Calculated properties

tetragonal ordered Mg0.25Cd0.25Hg0.5Se (I-42m), +3% biaxial strain in the (110) plane by PBEsol => E_strain 11.40 meV/atom, average in-plane stress (tensile positive) 2.202 GPa
rhombohedral Al2B3P4As (R3m), -3% biaxial strain in the (0001) plane by r²SCAN => E_strain 24.62 meV/atom, average in-plane stress (tensile positive) -8.907 GPa
W2Pt2AlCu (P21/m), -2% biaxial strain in the (001) plane by EAM (force field) => E_strain 3.927 meV/atom, average in-plane stress (tensile positive) -2.233 GPa
Sr2ZrTaO6 (Fm-3m), -1.5% uniaxial strain along [110] by PET-OMat-S (machine-learned potential) => E_strain 1.547 meV/atom, σ_uniaxial (tensile > 0) -2.334 GPa
rhombohedral ordered Mg0.5Hg0.5O (R-3m), +2.4% uniaxial strain along [0001] by rev-vdW-DF2 => E_strain 8.781 meV/atom, σ_uniaxial (tensile > 0) 8.815 GPa
monoclinic KTl2TaO4 (Cm), -1.5% biaxial strain in the (001) plane by SevenNet-0 (machine-learned potential) => E_strain 1.440 meV/atom, average in-plane stress (tensile positive) -0.713 GPa
rhombohedral ordered Cd0.2Zn0.8Se0.8Te0.2 (R3m), -1.6% biaxial strain in the (11-20) plane by PBEsol => E_strain 4.009 meV/atom, average in-plane stress (tensile positive) -1.677 GPa
hexagonal TiIrGe (P-6m2), -1.5% uniaxial strain along [0001] by PET-OMat-S (machine-learned potential) => E_strain 2.865 meV/atom, σ_uniaxial (tensile > 0) -4.124 GPa
4H-silver (P6_3/mmc), +2% uniaxial strain along [11-20], other dimensions held by MEAM (force field) => E_strain 3.066 meV/atom, σ_uniaxial (tensile > 0) 2.787 GPa
Ti5Mo3C2N2 (C2), +6.75% shear strain between [100] and [010] by PET-MAD-S 1.6 (machine-learned potential) => E_strain 18.67 meV/atom, stress in shear 7.149 GPa
tetragonal zirconium germanate (I4_1/amd), -0.5% biaxial strain in the (001) plane by optPBE-vdW => E_strain 0.739 meV/atom, average in-plane stress (tensile positive) -1.643 GPa
monoclinic Co3CuNi4 (Cm), -3% biaxial strain in the (001) plane by MACE-MPA-0 (machine-learned potential) => E_strain 28.22 meV/atom, average in-plane stress (tensile positive) -14.41 GPa
cubic Ca8Co (Fm-3m), -0.75% uniaxial strain along [110] by GAM => E_strain -0.197 meV/atom, σ_uniaxial (tensile > 0) -0.243 GPa
tetragonal SrFeCoSi2 (I-4m2), +2.25% biaxial strain in the (001) plane, other dimensions held by PET-OMat-S (machine-learned potential) => E_strain 12.83 meV/atom, average in-plane stress (tensile positive) 5.143 GPa
rhombohedral calcium stannate (R-3), -2% uniaxial strain along [11-20] by rigid-ion Morse (force field) => E_strain 2.944 meV/atom, σ_uniaxial (tensile > 0) -3.463 GPa
AgSnGaF6 (P312), -3% biaxial strain in the (11-20) plane, other dimensions held by LDA => E_strain 11.41 meV/atom, average in-plane stress (tensile positive) -4.266 GPa